Calculated properties

Within r2SCAN, Li6MgPb2 [P-3m1] is found to have a density of states at the Fermi energy of 0.18 per eV per atom.

a film of trigonal zirconium ditelluride (0001) on tetragonal Sr4As2O (001) was studied in r2SCAN+rVV10 (remark: this method failed a lab check: work of separation), where its interfacial work of separation equals 0.611 J/m^2.

MgCa2N2 [C2/m] (+0.5% isotropic strain within the (001) plane) was studied in r2SCAN, where its lowest q = 0 optical phonon frequency ν_opt (minus sign if imaginary) equals 146.4 1/cm.

Holes in Cs2TeOF4 [Cmcm] was studied in r2SCAN + SOC (remark: The holes are so heavy that they may hop rather than move in bands, which the calculation assumes), where its maximum PF/τ at room temperature equals 8.3 ×10¹⁰ W/(m K² s), its maximum PF/τ at 600 K equals 7.1 ×10¹⁰ W/(m K² s) and its maximum PF/τ at 900 K equals 5.7 ×10¹⁰ W/(m K² s).

Within r2SCAN, the (111) surface of Cs2LaF5 [Pnma] is found to have an E_surf of 0.3 J/m^2.

Sn on Sb's site in half-Heusler TiCoSb [F-43m] (in the growth that favours it most) was studied in r2SCAN with HSE06 band edges, where its energy of defect formation with the Fermi level at the gap centre equals -0.08 eV.

Sn vacancy in CaSnO3 [Pnma] was studied in r2SCAN with HSE06 band edges, where its (3-/4-) charge transition level above the VBM equals 2.51 eV and its (3-/4-) charge transition level below the CBM equals 1.68 eV.

GaScGe [Cmcm] was studied in r2SCAN, where its unscreened free-carrier plasma energy ħω_p equals 5.46 eV, its minimum unscreened ħω_p over polarizations equals 4.40 eV, its lowest bulk plasmon energy equals 15.89 eV, its LSPR quality factor −ε′/ε″ (λ = 633 nm) equals 0.12, its solar-weighted absorptance of an optically thick sample equals 35 % and its luminous transmittance T_lum for a 10 nm thin film equals 21 %.

Within r2SCAN, K2B6H6 [Fm-3m] is found to have an rms atomic displacement of potassium per Cartesian direction at 0 K of 0.068 Å, an rms atomic displacement of boron per Cartesian direction at 0 K of 0.074 Å and an rms atomic displacement of hydrogen per Cartesian direction at 0 K of 0.155 Å.

Within r2SCAN, Be3ZnSe4 [P-43m] is found to have a stiffness coefficient c11 of 120 GPa, a stiffness coefficient c12 of 53.4 GPa and a stiffness coefficient c44 of 59.4 GPa.

C7H11ClCuN2O [P-1] was studied in r2SCAN+rVV10, where its C 2p orbital occupancy per atom equals 2.8, its carbon 2p band centre (filled states only, valence band top at zero) equals -5.23 eV, its O 2p orbital occupancy per atom equals 4.9, its oxygen 2p band centre (filled states only, valence band top at zero) equals -3.60 eV, its Cl 3p orbital occupancy per atom equals 5.6 and its chlorine 3p band centre (filled states only, valence band top at zero) equals -1.70 eV.

Within r2SCAN, Co8Zr3Sc [R3m] is found to have a cell volume per atom of 13 Å^3/atom.

Pb2SrO2I2 [C2/m] was studied in r2SCAN+rVV10, where its conduction-band effective mass equals 0.51 mₑ.

A (001) slab of Al2PtBa [Cmcm] (14.6 Å thick film) was studied in HSE12s, where its WF equals 3.3 eV.

rhombohedral dibismuth triselenide [R-3m] was studied in r2SCAN+rVV10, where its density of states effective mass for electrons equals 0.20 mₑ, its conduction-band effective DOS at room temperature equals 2.3e+18 cm^-3, its E_CB2 − E_CB1 equals 1.01 eV, its hole effective mass equals 0.37 mₑ, its density of states effective mass of holes equals 0.35 mₑ and its valence-band effective DOS at room temperature equals 5.3e+18 cm^-3. In the lab, it shows a hole mass of 0.12 m_e.

Within r2SCAN, Ga5Pu [I4/mmm] is found to have a largest local moment of 5.29 μB, a μ_0M_s of 0.00 T, an unsigned degree of spin polarisation at E_F of 0.00 % and a magnetic energy difference ΔE = E_other − E_FM (lowest-energy other order) of -79.1 meV per magnetic atom.